Simulation summary

[r²SCAN] Ca2MgPd2 (Immm): unit cell volume (10 atoms) = 226.4 Å³, volume per atom = 22.64 Å³
[r2SCAN+rVV10] orthorhombic ScIn2 (Cmmm): unit cell volume = 266.9 Å³, number of formula units Z = 4, volume per atom = 22.24 Å³
[r²SCAN] monoclinic Na2MnFeO4 (P2/c): unit cell volume = 167.8 Å³, number of atoms in the cell = 16, volume per atom = 10.49 Å³
[r²SCAN] MgSc5Cu6 (Immm): unit cell volume = 401.5 Å³, number of formula units Z = 2
[HSE06] orthorhombic Rb2Ag2HfSe4 (C222): unit cell volume (18 atoms) = 557.7 Å³
[PET-MAD-S 1.6 (machine-learned potential)] trigonal InAlN2 (P3m1): unit cell volume = 51.50 Å³, number of formula units Z = 1, volume per atom = 12.87 Å³
[PET-OMAD-S (machine-learned potential)] Mg2Sb (Fm-3m): unit cell volume = 325.6 Å³, number of atoms in the cell = 12
[PET-OMat-S (machine-learned potential)] hexagonal SrAg2Al3 (P6/mmm): unit cell volume = 123.7 Å³, number of atoms in the cell = 6
[r²SCAN] tetragonal Si16BC14N (I-42m): unit cell volume = 666.2 Å³, number of atoms in the cell = 64, volume per atom = 10.41 Å³
[PBEsol] orthorhombic Pb2Al2O5 (Immm): unit cell volume (18 atoms) = 367.7 Å³, volume per atom = 20.43 Å³
[MACE-MPA-0 (machine-learned potential)] LiZn2ScO4 (Aem2): unit cell volume = 399.1 Å³, number of formula units Z = 4, volume per atom = 12.47 Å³
[MACE-MPA-0 (machine-learned potential)] tetragonal Sn4SeTe3 (P4/mmm): unit cell volume = 251.7 Å³, number of formula units Z = 1, volume per atom = 31.47 Å³